We ran r²SCAN+rVV10 on rhombohedral Be2Cl6KLi (No. 148) and found that its average atomic basin volume of potassium from Bader analysis is 21.2 Å³, its average atomic basin volume of lithium from Bader analysis is 3.7 Å³, its average atomic basin volume of beryllium from Bader analysis is 2.1 Å³ and its average atomic basin volume of chlorine from Bader analysis is 35.2 Å³.